DFT results

Q: What does r²SCAN+rVV10 give for amorphous Sn72In17Ga11 oxide (remark: a learned potential made the glass)?
A: The mass per unit volume is 6.412 g/cm³, the modulus of elasticity is 121.214 GPa, the average cation CN is 5.717, the mean nearest-neighbour bond distance is 2.067 Å and the formation energy E_f is -1.764 eV/atom.

Task: estimate the r²SCAN+rVV10 result for Li2ThAs2 (P-3m1).
Answer: crystal density 5.94 g/cm³, E_compound − E_competing phases -25 meV atom⁻¹ and cohesive energy Ec 4.33 eV/atom

Task: estimate the DFT-r2SCAN result for Cu6Zn6Ge (I4/mmm).
Answer: crystal density 8.42 g/cm³, E_compound − E_competing phases 67 meV atom⁻¹, cohesive energy Ec 2.81 eV/atom and N(EF) 0.24 per eV per atom

Q: What does DFT-r2SCAN give for Pt3Se8 (R-3)?
A: The crystal density is 8.732 g/cm³, the mean nearest-neighbour distance is 2.505 Å, the a-axis length is 8.768 Å, the lattice parameter c is 10.43 Å and the average first-shell bond length around the Se site is 2.519 Å.

Task: estimate the DFT-r2SCAN result for CaCu2O4 (I4_1/amd) (remark: elastically unstable).
Answer: crystal density 4.20 g/cm³

Task: estimate the DFT-r2SCAN result for ZrTaSiBO8 (I-4m2).
Answer: crystal density 6.15 g/cm³, E_compound − E_competing phases 89 meV atom⁻¹ and cohesive energy Ec 7.02 eV/atom

Task: estimate the r²SCAN+rVV10 result for amorphous 60.7Al2O3–26.2Ta2O5–13.1HfO2 (mol%) (remark: a learned potential made the glass).
Answer: mass per unit volume 5.286 g/cm³, modulus of elasticity 120.475 GPa, average cation CN 4.948, mean nearest-neighbour bond distance 1.879 Å and formation energy E_f -3.175 eV/atom

Task: estimate the a learned potential result for amorphous 61.1SiO2–22.9Al2O3–16La2O3 (mol%).
Answer: density (d) 3.476 g/cm³, total atom concentration 70.537 atoms/nm³ and average cation coordination 4.772

Q: What does DFT-PBEsol give for CuScSe2 (P3m1)?
A: The crystal density is 5.440 g/cm³, the mean nearest-neighbour distance is 2.449 Å, the a-axis length is 3.889 Å, the lattice parameter c is 6.211 Å and the mean distance between the copper site and the 4 closest atoms is 2.383 Å.
As measured, CuScSe2 (trigonal, P-3) has a density of 5.39 g/cm³ (X-ray).

Task: estimate the DFT-r2SCAN result for Ni3Pt2Te (P4/nmm).
Answer: crystal density 11.82 g/cm³, E_compound − E_competing phases 51 meV atom⁻¹, cohesive energy Ec 4.74 eV/atom and N(EF) 0.93 per eV per atom

Q: What does r²SCAN+rVV10 give for amorphous 76Ta2O5–24Al2O3 (mol%) (remark: a learned potential made the glass)?
A: The mass per unit volume is 6.672 g/cm³, the modulus of elasticity is 90.688 GPa, the average cation CN is 5.293, the mean nearest-neighbour bond distance is 1.924 Å and the formation energy E_f is -3.048 eV/atom.

Task: estimate the DFT-r2SCAN result for TaWB2 (Amm2).
Answer: crystal density 14.91 g/cm³, E_compound − E_competing phases -7 meV atom⁻¹, cohesive energy Ec 7.72 eV/atom and N(EF) 0.33 per eV per atom

Task: estimate the r²SCAN+rVV10 result for amorphous La60Ta40 oxide (remark: a learned potential made the glass).
Answer: volumetric mass density 6.99 g/cm³

Q: What does r²SCAN+rVV10 give for InAl3As4 (P-43m)?
A: The crystal density is 4.30 g/cm³, the E_compound − E_competing phases is 10 meV atom⁻¹ and the cohesive energy Ec is 3.80 eV/atom.

Q: What does DFT-r2SCAN give for GaGe3N5 (Pnma)?
A: The crystal density is 5.34 g/cm³, the E_compound − E_competing phases is 80 meV atom⁻¹ and the cohesive energy Ec is 4.46 eV/atom.

Task: estimate the r²SCAN+rVV10 result for amorphous 63.8Al2O3–27.6HfO2–8.6Lu2O3 (mol%) (remark: a learned potential made the glass).
Answer: volumetric mass density 5.12 g/cm³

Task: estimate the vdW-DF-cx result for La4P2Cl3 (P-3m1).
Answer: crystal density 4.87 g/cm³, E_compound − E_competing phases 4 meV atom⁻¹ and N(EF) 0.45 per eV per atom

Task: estimate the r²SCAN+rVV10 result for La3MoAs5 (P2_1/m).
Answer: crystal density 6.58 g/cm³, E_compound − E_competing phases 226 meV atom⁻¹, cohesive energy Ec 4.87 eV/atom and N(EF) 0.58 per eV per atom

Q: What does DFT-r2SCAN give for RbKBa5MgFe4W2O19 (P6_3mc)?
A: The crystal density is 5.95 g/cm³ and the cohesive energy Ec is 5.59 eV/atom.

Task: estimate the r²SCAN+rVV10 result for La2Se2S (Pnma).
Answer: crystal density 5.76 g/cm³, E_compound − E_competing phases 11 meV atom⁻¹ and cohesive energy Ec 5.80 eV/atom

Task: estimate the DFT-r2SCAN result for Ti6Fe6H (P4/mmm).
Answer: crystal density 6.28 g/cm³, E_compound − E_competing phases 47 meV atom⁻¹, cohesive energy Ec 4.71 eV/atom and N(EF) 0.49 per eV per atom

Task: estimate the r²SCAN+U result for CsGdMnO3 (Cmcm) (remark: elastically unstable).
Answer: crystal density 5.60 g/cm³

Task: estimate the DFT-r2SCAN result for CoRhSi (Pnma).
Answer: crystal density 8.74 g/cm³, E_compound − E_competing phases 30 meV atom⁻¹, cohesive energy Ec 5.50 eV/atom and N(EF) 0.69 per eV per atom

Q: What does DFT-r2SCAN give for Tl4CdHgSi2Se8 (P-42m)?
A: The crystal density is 6.825 g/cm³, the mean nearest-neighbour distance is 2.612 Å, the a-axis length is 8.089 Å, the lattice parameter c is 6.761 Å and the mean distance between the selenium site and the 2 closest atoms is 2.503 Å.